Hf$_{2}$AlC (space group R$\bar{3}$m, No. 166) by r2SCAN → wavelength (dip in reflectance) 420 nm, reflectance (dip in reflectance) 46 %
BaRhAuBi$_{2}$ (space group P2$_{1}$/m, No. 11) by r2SCAN+rVV10 → field gradient Vzz (Ba) 1.86 ×10²¹ V/m², field gradient's asymmetry (Ba) 0.54, quadrupole coupling size (Ba) 10.6 MHz, highest NQR line (Ba) 5.56 MHz, field gradient Vzz (Rh) -1.63 ×10²¹ V/m², field gradient's asymmetry (Rh) 0.21
MgGa$_{2}$SiN$_{4}$ (space group I$\bar{4}$2m, No. 121), point defect $\mathrm{V_{Ga}}$ by r2SCAN with HSE06 band edges → zero phonon line (electron capture at charge -2) 1.27 eV, relaxation energy (electron capture at charge -2) 0.65 eV, mean phonon energy (electron capture at charge -2) 77 meV, lower bound on the Huang Rhys factor (electron capture at charge -2) 8.4, classical barrier to nonradiative capture (electron capture at charge -2) 0.15 eV, emission peak if radiative (electron capture at charge -2) 0.62 eV
BaAgZnAl$_{2}$ (space group Imm2, No. 44) by BLYP (remark: doubtful: it includes the strain energy of another functional's geometry) → energy of formation -0.3 eV per atom
CdNbCu$_{4}$ (space group F$\bar{4}$3m, No. 216) by r2SCAN → lowest optical phonon at the zone centre (negative if imaginary) 98.30 cm⁻¹
S in place of Si at the interface of NiSi2(001) on Si(001), 1.69×10¹⁴ per cm² by r2SCAN (remark: a lone dopant may differ; an idealized interface; this method failed its lab check) → electron barrier 0.21 eV, hole barrier 0.57 eV
La$_{2}$Pt$_{4}$Al$_{3}$Sn (space group P$\bar{4}$m2, No. 115), neutral point defect $\mathrm{V_{Pt}}$ (site 1 of 3), 30-atom supercell, referenced to the pure elements by LAK (remark: doubtful: it includes the strain energy of another functional's geometry) → defect formation energy 2.2 eV
Cu$_{2}$MnSiS$_{3}$Se (space group Cm, No. 8), under an applied pressure of 2.5 GPa by r2SCAN → net moment 0.6 μB per atom